compound; symmetry; method; density [g/cm³]; energy above competing phases [meV/atom]; cohesive energy [eV/atom]
triclinic Hg4O4Si; P-1; r2SCAN+rVV10; 9.58; 30; 3.35